Computed values

## N1 Ni2 Si2 Sr1 in I4/mmm, tetragonal
DFT (r2SCAN) results
unit cell volume: 173.4 Å³
number of atoms in the cell: 12